DFT results

| formula | space group | system | theory | result |
|---|---|---|---|---|
| TlSrAlF6 | Imma | - | r²SCAN | hole mass (along c) 2.0 m_e; hole mass (along b) 8.5 m_e; hole mass (along a) 9.1 m_e |
| m-HfO2 | - | substitutional La impurity at the Hf site neighboring a substitutional In impurity at the Hf site | HSE06 | binding energy (positive if they attract) (Fermi level at mid-gap) -0.09 eV; binding energy (positive if they attract) (Fermi level at the conduction band's bottom) -0.09 eV |
| In2Al3As4Sb | Imm2 | on the lattice of Ga2Al3As4Sb | TASK | theoretical band gap 1.68 eV |
| La3MgAlS7 | P63 | substitutional Ca impurity at the La site | HSE06 | transition level above valence band (+1/-1) 0.43 eV; transition level below conduction band (+1/-1) 2.94 eV |